kiddcreekite Cu6S8SnW by r²SCAN -> vibrational contribution to the entropy at 50 K 58 J/(mol K), vibrational contribution to the entropy at 100 K 168 J/(mol K), vibrational contribution to the entropy at 200 K 357 J/(mol K), vibrational contribution to the entropy at 298 K 494 J/(mol K), vibrational contribution to the entropy at 600 K 760 J/(mol K), vibrational contribution to the entropy at 1000 K 960 J/(mol K)